Crystal, Theory, Remark, Insulator mass density ρ [g/cm³], Insulator's high-frequency relative permittivity ε∞
Ti0.6Ga0.4O1.8/4H-SiC insulator-semiconductor interface, DFT (r2SCAN), a learned potential made the glass, 3.787, 4.016
Al0.7Ti0.3O1.65/4H-SiC insulator-semiconductor interface, DFT (r2SCAN), a learned potential made the glass, 3.057, 3.242
B0.7Hf0.3O1.65/GaN insulator-semiconductor interface, DFT (r2SCAN), a learned potential made the glass, 4.032, 2.615